{"formula": "Si2Te", "sg": "Cmcm", "xc": "vdW-DF-cx", "depth of the highest occupied state below the vacuum level in an isolated layer [eV]": 4.10, "work function difference ΔΦ between the two faces of a free-standing layer [eV]": 0.00, "theoretical bulk-to-monolayer band-gap widening [eV]": 0.00, "total magnetic moment per area of an isolated single layer [μB per nm²]": 0}